Calculated properties

B2GaNP2 (P3m1) | BLYP | unit-cell volume 74.26 Å³ | number of formula units Z 1